Simulation summary

compound & space group & theory & remark & result \\
\hline
Cd4ZnO5 & R-3m & SevenNet-l3i5 (machine-learned potential) & - & unit cell volume (hexagonal axes) 389.0 Å³; number of formula units Z 3 \\
VMoS$_{4}$ & Amm2, #38 & optB88-vdW & - & unit cell volume 213.2 Å³; number of formula units Z 2 \\
K$_{4}$BeAsP & R3m, #160 & HSE06 & - & unit cell volume (hexagonal axes, 21 atoms) 703.0 Å³; volume per atom 33.48 Å³ \\
AlHfPd$_{2}$ & P4/mmm, #123 & PBEsol & - & unit cell volume (4 atoms) 62.53 Å³; volume per atom 15.63 Å³ \\
Cd2SeTe & P4/nmm & r2SCAN & - & cell volume V 206.0 Å³; number of atoms in the cell 8 \\
NbNi$_{2}$Be$_{3}$ & Pmn2$_{1}$, #31 & r2SCAN & - & cell volume V 123.1 Å³; number of atoms in the cell 12; volume per atom 10.26 Å³ \\
AgCuIn$_{4}$ & I422, #97 & PBEsol & - & unit cell volume 245.4 Å³; number of atoms in the cell 12; volume per atom 20.45 Å³ \\
MnFe$_{2}$Co$_{2}$ & Fmmm, #69 & MACE-MPA-0 (machine-learned potential) & doubtful: it relaxed to a cell whose proportions differ from the given one's by over 8% & conventional cell volume 228.5 Å³; number of formula units Z 4 \\